DFT results

Task: estimate the Tersoff (force field) result for Ge (Ia-3).
Answer: unit cell volume (16 atoms) 335.7 Å³

Q: What does MACE-MPA-0 (machine-learned potential) give for ScCu2GaO4 (P-3m1)?
A: The unit cell volume (Z = 1) is 99.36 Å³.

Task: estimate the HSE result for wurtzite InSb (P6$_3$mc).
Answer: conventional cell volume (4 atoms) 140.2 Å³

Q: What does r²SCAN give for MoRu$_4$Al$_3$ (Pmmm)?
A: The cell volume V (Z = 1) is 109.3 Å³.